{"compound": "BaCuIn3", "space_group": "No. 221", "method": "SOGGA", "volume per atom [Å³/atom]": 26.6}
{"compound": "monoclinic Na3YCl6", "space_group": "P21/c", "method": "r2SCAN+rVV10", "rigidity modulus [GPa]": 11.9, "Young's modulus [GPa]": 30.7, "Poisson's ratio (μ)": 0.29, "mass density [g/cm^3]": 2.53, "bulk modulus [GPa]": 24.4, "universal anisotropic index": 0.42}
{"compound": "Lu2CuO4", "space_group": "No. 139", "method": "r2SCAN+U", "volume per atom [Å³/atom]": 11.7}
{"compound": "RbKNaAs", "space_group": "P-3m1", "method": "r2SCAN+rVV10", "arsenic electric field gradient (V_zz) [×10²¹ V/m²]": 0.041, "EFG asymmetry parameter η at the As site": 0.00, "magnitude of C_Q(As) [MHz]": 0.307, "highest pure quadrupole resonance frequency of arsenic [MHz]": 0.153}
{"compound": "Ba3P14", "space_group": "P21/c", "method": "diffusion Monte Carlo on cohesion (with LDA's fixed nodes)", "E_coh (DMC) [eV atom⁻¹]": 3.67}
{"compound": "AgPdRhO4", "space_group": "No. 74", "method": "HSE06", "optical dielectric constant": 9.00, "refr. index": 3.00, "birefringence δ": 0.296, "electronic zero-frequency reflectivity R(0)": 0.250, "α_e [Å³ per formula unit]": 15.0}
{"compound": "CdSnP2", "space_group": "No. 115", "method": "SevenNet-0 (machine-learned potential)", "volume per atom [Å³/atom]": 26.3}
{"compound": "Ni2PdF8", "space_group": "No. 12", "method": "r2SCAN+U", "remark": "without LO-TO splitting", "top zone-centre optical mode [cm-1]": 604}
{"compound": "hcp Ar", "space_group": "P63/mmc", "system": "at 4 GPa", "method": "rVV10", "remark": "doubtful: two programs disagree under rVV10", "minimum optical phonon frequency ω_min at the Γ point (imaginary modes negative) [cm-1]": 57.96}
{"compound": "Sr3LaNb3O12", "space_group": "No. 146", "system": "300 K", "method": "r²SCAN", "frequency at 50% cumulative lattice thermal conductivity for 100 nm grains [cm-1]": 62, "frequency at 90% cumulative lattice thermal conductivity for 100 nm grains [cm-1]": 201}
{"compound": "KV3O8", "space_group": "No. 11", "method": "r2SCAN shifted to the HSE06 gap", "direct absorption onset at α = 1 μm⁻¹ [eV]": 3.62, "calculated E_onset − E_g [eV]": 0.16, "direct absorption onset at α = 10 μm⁻¹ [eV]": 3.68, "direct optical absorption coefficient α at λ = 589 nm [per μm]": 0.00, "ideal solar cell efficiency η (thickness L = 0.5 μm, direct absorption) [%]": 0.8}
{"compound": "C9H7NaO7", "space_group": "P-1", "method": "r2SCAN+rVV10", "m_h* at 4° from [1−1−1] [mₑ]": 1.3, "hole mass m_h at 26° off the b-axis [mₑ]": 4.6}
{"compound": "ML antimonene in contact with VN (100)", "method": "r2SCAN+rVV10 with HSE06 band edges", "remark": "this method failed a lab check: a barrier's change between two contacts, against spectra", "Schottky barrier height for electrons [eV]": 0.441, "Schottky barrier height for holes [eV]": 1.028}
{"compound": "Zr3IrC", "space_group": "Cmcm", "method": "r²SCAN", "carbon electric field gradient (V_zz) [×10²¹ V/m²]": 0.24, "EFG asymmetry parameter η at the C site": 0.90}
{"compound": "Y2Co2RhSi", "space_group": "No. 12", "method": "PBEsol", "mass density [g/cm^3]": 7.641, "mean NN distance [Å]": 2.564, "length of lattice vector a [Å]": 8.158, "unit-cell edge length b [Å]": 5.215, "length of lattice vector c [Å]": 5.013, "lattice parameter β (conventional cell) [°]": 119.6}
{"compound": "Ce2WN4", "space_group": "No. 139", "method": "r²SCAN", "density of states at the Fermi level with spin-orbit coupling [per eV per atom]": 0.49}
{"compound": "Cs2RbGaBr4", "space_group": "No. 74", "method": "r2SCAN+rVV10", "conduction-band effective mass [mₑ]": 0.71}
{"compound": "K3CeCl6", "space_group": "No. 148", "method": "HSE06", "calculated band gap E_g [eV]": 4.87}
{"compound": "KCuHgF6", "space_group": "No. 149", "method": "r²SCAN", "energy above the ground-state hull [meV/atom]": 21, "E_coh per atom [eV atom⁻¹]": 3.15, "mass density [g/cm^3]": 4.61, "energy of formation including the spin-orbit interaction [eV atom⁻¹]": -1.978}
{"compound": "P-4m2 AlGaAs2 (001) [zincblende (100)] covered by P63/mmc CuAlO2 (10-10)", "method": "r2SCAN+rVV10", "work of separation [J/m2]": 0.586, "shortest interatomic distance across the interface [Å]": 2.02, "potential step due to the interface dipole [eV]": -0.720}
{"compound": "CuScSn2S5", "space_group": "No. 36", "method": "r²SCAN", "conduction-band effective mass [mₑ]": 0.96}
{"compound": "InO", "space_group": "No. 139", "method": "LDA", "calculated maximum gap around the Fermi energy [eV]": 0.720, "calculated E_LUMO − E_HOMO [eV]": 0.720}
{"compound": "BaGa2Si2O8", "space_group": "C2/c", "system": "K on Ba's site", "method": "r2SCAN with HSE06 band edges", "remark": "further charges may be stable", "ZPL energy for electron capture by the 0 charge state [eV]": 4.41, "reorganization energy for electron capture by the q = 0 defect [eV]": 1.64, "average vibrational quantum for electron capture by a centre of charge 0 [meV]": 67, "Huang–Rhys factor (lower bound) for electron capture in the 0 charge state": 24.3, "classical barrier for nonradiative electron capture in the 0 charge state [eV]": 1.17, "PL peak position for radiative electron capture by the 0 charge state [eV]": 2.77}
{"compound": "Tc2As3", "space_group": "No. 2", "method": "r²SCAN", "ħω_p (intraband, unscreened) [eV]": 1.33, "minimum principal-axis bare plasma energy ħω_p,min [eV]": 0.91, "lowest plasmon excitation energy [eV]": 21.96, "solar absorptance α_s (opaque) [%]": 52, "light transmittance τ_v of a 10 nm layer [%]": 25, "energy width ΔE of the hyperbolic window [eV]": 0.00}
{"compound": "Ta2GaSb3", "space_group": "No. 115", "method": "r²SCAN", "Ta-5d N(E_F) per eV per Ta atom": 0.61, "Ga-4s N(E_F) per eV per Ga atom": 0.021, "Ga-4p N(E_F) per eV per Ga atom": 0.088, "Sb-5s N(E_F) per eV per Sb atom": 0.012, "Sb-5p N(E_F) per eV per Sb atom": 0.11}
{"compound": "YMo2SbO9", "space_group": "No. 15", "method": "r²SCAN", "hole effective mass at 17° from the a axis [mₑ]": 7.2, "hole effective mass at 17° from the normal to the ab plane [mₑ]": 19}
{"compound": "ZrFeRhAl", "space_group": "No. 216", "system": "300 K", "method": "r²SCAN", "median free path of the heat carriers [nm]": 53, "v_median of heat-carrying phonons [km/s]": 3.2, "median relaxation time τ of the heat carriers [ps]": 15}
{"compound": "CeAcSbO2", "space_group": "I4mm", "method": "r²SCAN", "number of electrons in occupied 5d states per Ce atom": 1.5, "Ce 5d-band center vs. E_F (occupied states) [eV]": -4.08, "number of electrons in occupied 4f states per Ce atom": 1.1, "Ce 4f-band center vs. E_F (occupied states) [eV]": -1.12, "number of electrons in occupied 6d states per Ac atom": 1.4, "Ac 6d-band center vs. E_F (occupied states) [eV]": -3.90}
{"compound": "Mo0.897W0.103S2", "space_group": "R3m", "system": "random alloy", "method": "r2SCAN+rVV10", "alloy formation energy relative to the end members [meV/atom]": -0.6, "alloy interaction parameter [eV per shared site]": -0.020, "mass density [g/cm^3]": 5.19, "excess volume relative to Vegard's law [%]": 0.1}
{"compound": "PbHgSe", "space_group": "Cmme", "method": "r2SCAN+rVV10", "a* − b*": 10.7}
{"compound": "Ni5Pt2Sb", "space_group": "No. 69", "method": "r²SCAN", "Pt atomic magnetic moment μ(Pt) [μ_B]": 0.18}
{"compound": "VWNi2", "space_group": "No. 119", "method": "r²SCAN", "maximum local moment m_max [μ_B]": 1.28, "saturation magnetisation μ_0M_s [T]": 0.65, "spin polarization ratio at the Fermi energy (absolute value) [%]": 18, "energy of the lowest non-ferromagnetic order relative to the ferromagnetic state [meV per magnetic atom]": 69}